Computed values

Within PBEsol, Hf2Sn (space group Fmmm) (remark: doubtful: it relaxed to a cell whose proportions differ from the given one's by over 8%) is found to have a volume of the conventional unit cell (12 atoms) of 253.9 Å³.
Within r2SCAN+D4, IBrCl2 (space group P-1) is found to have a unit cell volume (8 atoms) of 256.4 Å³ and a volume per atom of 32.05 Å³.
HfO2 (space group Pca21) was studied in vdW-DF-C09, where its unit cell volume equals 131.9 Å³, its number of atoms in the cell equals 12 and its volume per atom equals 10.99 Å³.
NaLaPb2O6 (space group P4/mmm) was studied in r2SCAN, where its volume of the unit cell (10 atoms) equals 149.9 Å³ and its volume per atom equals 14.99 Å³.
Within PBEsol, Ti3AlN (space group Pm-3m) is found to have a conventional cell volume (Z = 1) of 68.28 Å³.
Y2AgAl3 (space group R-3m) was studied in r2SCAN, where its unit cell volume (hexagonal axes) equals 364.7 Å³ and its number of formula units Z equals 3.
V6Mo13N20 (space group P-31m) was studied in r2SCAN, where its unit cell volume (117 atoms) equals 1158 Å³.
Within PBEsol, La2GaNiO6 (space group R-3) is found to have a unit-cell volume (hexagonal axes, 30 atoms) of 341.3 Å³.
Pu2PoO6 (space group P-3m1) was studied in r2SCAN, where its volume of the conventional unit cell equals 119.2 Å³ and its number of atoms in the cell equals 9.
Within HSE06, CaYZn2Ge2 (space group P-3m1) is found to have a unit cell volume (Z = 1) of 127.3 Å³ and a volume per atom of 21.22 Å³.
Within BEEF-vdW, PF3 (space group Ama2) is found to have a volume of the conventional unit cell (Z = 4) of 298.2 Å³.
Sn2SiGe3 (space group P3m1) was studied in PBEsol, where its conventional cell volume (6 atoms) equals 156.3 Å³ and its volume per atom equals 26.04 Å³.
Within PBEsol, BaCo2Ga5 (space group Immm) is found to have a volume of the unit cell of 289.8 Å³ and a number of formula units Z of 2.
Within r2SCAN, ThAsNSe2 (space group P21/m) is found to have a unit cell volume (10 atoms) of 235.2 Å³.
MnFe2B (space group I-4) was studied in PET-OMat-S (machine-learned potential), where its unit cell volume equals 299.5 Å³ and its number of atoms in the cell equals 32.
Within LDA, IrRhPt10 (space group C2/m) is found to have a unit cell volume (24 atoms) of 349.7 Å³.